Ti3Pb [Cmcm, No. 63]
functional: r2SCAN meta-GGA
conventional cell volume (Z = 4): 294.1 Å³
volume per atom: 18.38 Å³

Ti4CuAg [P4/mmm, No. 123]
functional: EAM (force field)
unit-cell volume (6 atoms): 101.0 Å³

KAlTiGeO6 [C2, No. 5]
functional: r2SCAN meta-GGA
unit cell volume (Z = 4): 929.2 Å³

BaZn2(AsO4)2 [R-3, No. 148]
functional: r2SCAN meta-GGA
unit cell volume (hexagonal axes, Z = 3): 511.3 Å³
volume per atom: 13.11 Å³